crystal & space group & method & result \\
\hline
NaCl-type SnS & - & GGA-PBEsol & unit cell volume (8 atoms) 189.5 Å³ \\
PdCs$_{2}$C$_{2}$ & P$\bar{3}$m1 & GGA-PBE & unit-cell volume 152.0 Å³; number of formula units Z 1 \\
Y2H4Te & P-3m1 & r²SCANh & cell volume V 96.67 Å³; number of formula units Z 1 \\
Ga$_{2}$Li$_{3}$Ag$_{3}$ & P$\bar{6}$m2 & GGA-PBE & volume of the conventional unit cell (8 atoms) 131.1 Å³ \\
IrThSb & F$\bar{4}$3m & r²SCAN+rVV10 & volume of the conventional unit cell 302.5 Å³; number of atoms in the cell 12; volume per atom 25.21 Å³ \\
PbTl & R$\bar{3}$m & SevenNet-0 (machine-learned potential) & cell volume (hexagonal axes) 192.0 Å³; number of atoms in the cell 6 \\
cubic CaTiO3 & Pm-3m & r²SCAN & unit cell volume 57.51 Å³; number of formula units Z 1 \\
LiSbS & P21/m & GGA-PBEsol & volume of the unit cell (Z = 2) 135.7 Å³ \\
CdMn$_{3}$O$_{4}$ & R$\bar{3}$m & r²SCAN & unit cell volume (hexagonal axes, Z = 3) 274.6 Å³ \\
MoCrAc$_{2}$O$_{6}$ & P2$_{1}$/m & r²SCAN+U & unit-cell volume 264.0 Å³; number of formula units Z 2; volume per atom 13.20 Å³ \\
Ag$_{2}$OsSc$_{8}$ & C2/m & r²SCAN & unit cell volume 472.8 Å³; number of atoms in the cell 22; volume per atom 21.49 Å³ \\
Pb$_{3}$O$_{6}$S & Cmcm & r²SCAN+rVV10 & volume of the conventional unit cell (Z = 4) 700.0 Å³ \\
Ti$_{3}$Se$_{4}$ & C2/m & PET-OMat-S (machine-learned potential) & cell volume (14 atoms) 277.6 Å³ \\
C49O & R3m & HSE & cell volume (hexagonal axes) 844.5 Å³; number of formula units Z 3 \\
Fe5Pt & Cmmm & GGA-PBEsol & volume of the conventional unit cell (Z = 2) 144.7 Å³; volume per atom 12.06 Å³ \\
SnPdV$_{6}$ & P3 & HSE & unit cell volume 339.2 Å³; number of formula units Z 3 \\